{"formula": "CaBi₂Se₄", "sg": "R3̄m", "xc": "HSE06 with spin–orbit coupling", "thermopower S (undoped, T = 300 K) [μV K⁻¹]": -383, "thermopower S (undoped, T = 600 K) [μV K⁻¹]": -234, "thermopower S (undoped, T = 900 K) [μV K⁻¹]": -176}
{"formula": "CuInP2Se6", "sg": "P-31c", "xc": "r²SCAN with spin–orbit coupling", "remark": "The undoped crystal's own electrons and holes change the coefficient by 10 μV/K or more up to 10¹⁹ per cm³ at 600 K and up to 10²⁰ at 900 K, and the second set's often at heavier doping and lower temperature too. Those values, of which some even have their sign reversed, hang on the gap, and on giving electrons and holes the same relaxation time. r2SCAN usually makes a gap too narrow", "intrinsic Seebeck coefficient along the a axis at 300 K [μV K⁻¹]": -802, "intrinsic Seebeck coefficient along the a axis at 600 K [μV K⁻¹]": -408, "intrinsic Seebeck coefficient along the a axis at 900 K [μV K⁻¹]": -302, "thermopower S (undoped, c direction, 300 K) [μV K⁻¹]": -614, "thermopower S (undoped, c direction, 600 K) [μV K⁻¹]": -349, "thermopower S (undoped, c direction, 900 K) [μV K⁻¹]": -269}